At the r2SCAN meta-GGA level, calcium hafnium nitride (CaHf2N2) (space group R-3m, no. 166) shows a unit cell volume (hexagonal axes, Z = 3) of 229.5 Å³.
According to r2SCANh, HgIn14Ge6S28 (space group P-1) has a unit cell volume (Z = 1) of 1148 Å³.
According to r2SCAN+rVV10, PdGeTe3 (space group C2/m, no. 12) has a unit cell volume (Z = 4) of 605.4 Å³.
According to r2SCAN meta-GGA, zinc-blende ZnS (space group F-43m, no. 216) has a unit cell volume of 156.3 Å³ and a number of formula units Z of 4.